r2SCAN+U run on double perovskite Sr2CoTeO6 finished: quadrupole coupling size (Co) = 88.5 MHz, highest NQR line (Co) = 18.9 MHz, field gradient Vzz (Te) = 0.34 ×10²¹ V/m², field gradient's asymmetry (Te) = 0.22
r2SCAN+rVV10 run on C18H34CoN4O14 in #2 finished: distance to the next valence band of its spin = 0.03 eV, distance to the valence top of the other spin = 0.61 eV
r2SCAN meta-GGA run on Ca1 O6 Pb1 Zr2 in #1 finished: volume = 13.8 Å³ per atom
r2SCAN meta-GGA run on Ba6 Pt2 Rh1 in #58 finished: mean Bader basin volume (Ba) = 42.1 Å³, mean Bader basin volume (Rh) = 44.3 Å³, mean Bader basin volume (Pt) = 46.3 Å³